First-principles data

formula  space group  system  functional  result
MgZn₇O₈  P3m1, No. 156  (10-10)-oriented surface, Zn₂O₂-terminated, with MgZnO₂ beneath, from the bulk band edges  r2SCAN  surface ionization potential 6.32 eV
IrAlSi  Aea2, No. 41  -  r2SCAN  calculated E_gap 0.70 eV